Simulation summary

Cs4K2BiP (P-6m2) | r2SCAN+rVV10 shifted to the HSE06 gap | static refractive index n(0) 2.68 | ion-clamped dielectric constant 7.16 | zero-frequency electronic birefringence Δn(0) 0.081 | refractive-index anisotropy at 589 nm 1.730 | optical absorption edge at 1 μm⁻¹ (direct transitions only) 0.95 eV
KIn5Br6 (C2/m) | r2SCAN+rVV10 shifted to the HSE06 gap | static refractive index n(0) 2.30 | ion-clamped dielectric constant 5.30 | refractive index at a wavelength of 589 nm 2.61 | zero-frequency electronic birefringence Δn(0) 0.010 | refractive-index anisotropy at 589 nm 0.028 | optical absorption edge at 1 μm⁻¹ (direct transitions only) 2.19 eV
InSnS3 (P-31m) | r2SCAN+rVV10 shifted to the HSE06 gap | static refractive index n(0) 2.75 | ion-clamped dielectric constant 7.57 | refractive index at a wavelength of 589 nm 3.31 | zero-frequency electronic birefringence Δn(0) 0.318 | refractive-index anisotropy at 589 nm 0.432 | optical absorption edge at 1 μm⁻¹ (direct transitions only) 2.03 eV
CaB2C6 (Fmm2) | r2SCAN shifted to the HSE06 gap | static refractive index n(0) 3.05 | ion-clamped dielectric constant 9.31 | refractive index at a wavelength of 589 nm 3.14 | zero-frequency electronic birefringence Δn(0) 1.532 | refractive-index anisotropy at 589 nm 1.914 | optical absorption edge at 1 μm⁻¹ (direct transitions only) 1.02 eV